{"formula": "Pb2InGaTe5", "sg": "I4/mmm, No. 139", "xc": "r2SCAN+rVV10", "unit-cell volume [Å³]": 1312, "number of formula units Z": 4, "volume per atom [Å³]": 36.45}
{"formula": "germanium oxide (GeO2)", "sg": "P1, No. 1", "xc": "PET-OMat-S (machine-learned potential)", "unit-cell volume (12 atoms) [Å³]": 241.4}
{"formula": "TaSiAs", "sg": "P4/nmm", "xc": "DFT (LDA)", "unit-cell volume [Å³]": 93.30, "number of atoms in the cell": 6, "volume per atom [Å³]": 15.55}
{"formula": "fcc molybdenum", "xc": "DFT (PBE)", "unit-cell volume [Å³]": 63.99, "number of atoms in the cell": 4}
{"formula": "V2CrReB4", "sg": "Pmm2, No. 25", "xc": "DFT (PBE)", "unit-cell volume (Z = 1) [Å³]": 73.04}
{"formula": "Zr2ZnGa3", "sg": "R-3m, No. 166", "xc": "rev-vdW-DF2", "unit-cell volume (hexagonal axes) [Å³]": 302.9, "number of atoms in the cell": 18, "volume per atom [Å³]": 16.83}
{"formula": "Sr2ScVO6", "sg": "I4/m, No. 87", "xc": "PW91", "unit-cell volume [Å³]": 249.4, "number of formula units Z": 2}
{"formula": "Ti(SO4)(OH)2", "sg": "P2_1/c, No. 14", "xc": "DFT (r2SCAN)", "unit-cell volume [Å³]": 489.2, "number of formula units Z": 4}
{"formula": "Ag4AsF", "sg": "R-3m, No. 166", "xc": "DFT (PBEsol)", "unit-cell volume (hexagonal axes, Z = 3) [Å³]": 299.0}
{"formula": "magnesium silicon nitride (MgSiN2)", "sg": "P3m1, No. 156", "xc": "PBEsol+D3(BJ)", "unit-cell volume (Z = 1) [Å³]": 43.03}
{"formula": "CdHgZnTe3", "sg": "Imm2", "xc": "MACE-MPA-0 (machine-learned potential)", "unit-cell volume (12 atoms) [Å³]": 413.1}
{"formula": "Li2MgSe2", "sg": "P4_2/nmc, No. 137", "xc": "r2SCAN+rVV10", "unit-cell volume (Z = 2) [Å³]": 210.3, "volume per atom [Å³]": 21.03}
{"formula": "MnSTe", "sg": "F-43m", "xc": "vdW-DF-cx", "unit-cell volume [Å³]": 901.8, "number of formula units Z": 16}
{"formula": "HfTaNbIr", "sg": "F-43m, No. 216", "xc": "r2SCAN+SOC", "unit-cell volume (Z = 4) [Å³]": 276.2, "volume per atom [Å³]": 17.26}
{"formula": "Fe2PtNi", "sg": "P2/m, No. 10", "xc": "DFT (PBE)", "unit-cell volume [Å³]": 51.08, "number of atoms in the cell": 4, "volume per atom [Å³]": 12.77}
{"formula": "Mg3HgN2O", "sg": "P4/mmm, No. 123", "xc": "CHGNet 0.3.0 (machine-learned potential)", "unit-cell volume [Å³]": 84.19, "number of atoms in the cell": 7}